r²SCAN, from the optical spectrum run on CaPtGa (space group Pnma) finished: Drude plasma frequency = 4.37 eV